{"formula": "zinc blende HfC", "xc": "PBEsol", "unit cell volume [Å³]": 126.3, "number of formula units Z": 4}
{"formula": "HfPt2Se6", "sg": "C2/m", "xc": "rev-vdW-DF2", "cell volume [Å³]": 420.4, "number of atoms in the cell": 18, "volume per atom [Å³]": 23.36}
{"formula": "tetragonal K2SeCl4", "sg": "I4/mmm", "xc": "r2SCAN+rVV10", "cell volume V (Z = 2) [Å³]": 401.9, "volume per atom [Å³]": 28.71}
{"formula": "orthorhombic lanthanum bismuth antimonide La2BiSb2", "sg": "Immm", "xc": "PBEsol", "cell volume V [Å³]": 306.8, "number of atoms in the cell": 10}
{"formula": "hexagonal HfLa2N2S2", "sg": "P-6m2", "xc": "PBE", "unit cell volume (7 atoms) [Å³]": 142.9, "volume per atom [Å³]": 20.41}
{"formula": "hexagonal intermetallic CsSn3", "sg": "P63/mmc", "xc": "r2SCAN", "cell volume V (Z = 2) [Å³]": 321.7}
{"formula": "monoclinic Al5CuRu2IrCo", "sg": "Pm", "xc": "PBEsol", "unit cell volume [Å³]": 128.2, "number of formula units Z": 1}
{"formula": "Heusler Ga2IrLi", "xc": "BLYP", "volume of the unit cell [Å³]": 243.4, "number of atoms in the cell": 16}